formula	space group	case	theory	result
La2In3Ga	Fmmm	-	DFT (r2SCAN)	R(450 nm) 48 %; R(550 nm) 43 %; R(633 nm) 46 %; R(650 nm) 47 %
trigonal F<sub>6</sub>MnSnV	P-31c, No. 163	-	r2SCAN+U	hole effective mass in the ab plane 47 m0; hole eff. mass (c direction) 24 m0
cubic AlNiPtZn	F-43m, No. 216	-	DFT (r2SCAN)	interband contribution to ε<sub>2</sub> at 0.5 eV 22; interband contribution to ε<sub>2</sub> at 0.75 eV 7.2; interband contribution to ε<sub>2</sub> at 1 eV 6.0; interband contribution to ε<sub>2</sub> at 1.25 eV 7.8; interband contribution to ε<sub>2</sub> at 1.5 eV 8.6; interband contribution to ε<sub>2</sub> at 2 eV 8.7
orthorhombic Br<sub>2</sub>ILa	Cmc2<sub>1</sub>, No. 36	uniaxial strain ∥ [100]: -1%	r2SCAN+D3(BJ)	lowest zone-center optical phonon frequency (negative if imaginary) 47.61 cm-1